In4BiAgS8 [R3m, rhombohedral] was studied in DFT (r2SCAN), where its distance to the next valence band equals 0.28 eV.
MgLaB3O7 [Cmme, orthorhombic] was studied in DFT (r2SCAN), where its rms displacement at 298 K (La, a) equals 0.062 Å, its rms displacement at 298 K (La, b) equals 0.064 Å, its rms displacement at 298 K (La, c) equals 0.071 Å, its rms displacement at 298 K (Mg, a) equals 0.074 Å, its rms displacement at 298 K (Mg, b) equals 0.057 Å and its rms displacement at 298 K (Mg, c) equals 0.058 Å.
Within r2SCAN+rVV10, NaCl-type BiSm is found to have an interband ε2 (0.5 eV) of 4.6, an interband ε2 (0.75 eV) of 7.6, an interband ε2 (1 eV) of 17, an interband ε2 (1.25 eV) of 15, an interband ε2 (1.5 eV) of 13 and an interband ε2 (2 eV) of 12.
Ca3HfMn2O9 [P-3m1] was studied in PBEsol+SOC, where its largest spin moment on one atom equals 2.546 μB and its largest orbital moment on one atom, in size equals 0.025 μB.
Within DFT (r2SCAN), the point defect Pd_Ni in NiPtNb2 [P4/mmm, tetragonal] (1 in 8) is found to have a density of states within about 0.4 eV of the Fermi level of 0.691 states/eV per atom.
A disordered solid solution of Pb0.238Ba0.762TiO3 [P4mm, tetragonal] was studied in DFT (r2SCAN), where its volume equals 13.0 Å³/atom.
Within hybrid DFT (HSE06), TiSi(010)/Si(110) junction with La replacing Ti at the interface (1.59×10¹⁴ per cm²) (remark: a lone dopant may differ; an idealized interface; the same calculation in r2SCAN failed its lab check) is found to have an electron barrier of 0.24 eV and a hole barrier of 0.91 eV.
The point defect Y_Ge in alpha-quartz GeO2 was studied in DFT (r2SCAN) (remark: Y_Ge can rearrange into a lower defect), where its transition level above valence band (0/-1) equals 0.97 eV.
Within DFT (r2SCAN), SnS2 [Fd-3m, cubic] is found to have a rms displacement along one axis (S, 0 K) of 5.1 pm, a rms displacement along one axis (S, 300 K) of 9.4 pm, a rms displacement along one axis (Sn, 0 K) of 3.8 pm and a rms displacement along one axis (Sn, 300 K) of 9.3 pm.
LuO2H2Cl [Pnma, orthorhombic] (at 300 K) was studied in r2SCAN+rVV10, where its cubic forces at classical thermal displacements percent of harmonic equals 17.
Within DFT (r2SCAN), Co3Mn4Sc2C3 [C2/c, monoclinic] is found to have a field gradient Vzz (Sc) of 1.82 ×10²¹ V/m², a field gradient's asymmetry (Sc) of 0.83, a quadrupole coupling size (Sc) of 9.68 MHz and a highest NQR line (Sc) of 1.92 MHz.
BiGeTe2 [R-3m, rhombohedral] was studied in DFT (PBEsol), where its bulk modulus equals 55 GPa.